DFT results

| formula | symmetry | theory | unit-cell volume [Å³] | number of formula units Z |
|---|---|---|---|---|
| Ta2O5 | C2/m | DFT-r2SCAN | 245.1 | 2 |